We ran r2SCAN with HSE06 band edges on a P atom occupying a Ge lattice site (P_Ge) in Ge5Si11 (Cm) (Wyckoff position 2a at (0.53, 0, 0.61), chemical potentials most favourable to the defect) and found that its formation energy for EF in the middle of the band gap is 0.44 eV.
We ran r2SCAN with HSE06 band edges on the Li self-interstitial (Li_i) in lithium orthoniobate (I-43m) (under the most favorable growth conditions for the defect) (remark: further charges may be stable) and found that its formation energy for EF in the middle of the band gap is -0.29 eV.
When a Sn atom occupying an In lattice site (Sn_In) in In2TeSe4 (I4/m) (under the most favorable growth conditions for the defect) is calculated with r2SCAN+rVV10 with HSE06 band edges (remark: further charges may be stable), the formation energy for EF in the middle of the band gap is 0.48 eV.
We ran r2SCAN+rVV10 with HSE06 band edges on a Cl atom occupying a Se lattice site (Cl_Se) in monoclinic indium monoselenide (under the most favorable growth conditions for the defect) and found that its formation energy for EF in the middle of the band gap is 0.29 eV.
When a Ba-on-Ca antisite defect (Ba_Ca) in Bi2CaBa2 (Cmc21) (under the most favorable growth conditions for the defect) is calculated with r2SCAN+rVV10 with HSE06 band edges, the formation energy for EF in the middle of the band gap is 0.67 eV.
We ran r2SCAN with HSE06 band edges on a Se vacancy defect (Vac_Se) in Zn4CdSe5 (I-4m2) (4f site at (0, 0.5, 0.06), at the chemical potential limit giving the lowest defect formation energy) (remark: further charges may be stable) and found that its formation energy for EF in the middle of the band gap is 1.36 eV.
When S on Sb's site in Sb4Se3S3 (Pmc21) (site 2b at 0.5 0.21 0.62, in the growth that favours it most) is calculated with r2SCAN+rVV10 with HSE06 band edges (remark: further charges may be stable), the formation energy for EF in the middle of the band gap is 1.19 eV.
We ran r2SCAN+rVV10 with HSE06 band edges on S on As's site in Sr4As2O (I4/mmm) (in the growth that favours it most) and found that its formation energy for EF in the middle of the band gap is 0.05 eV.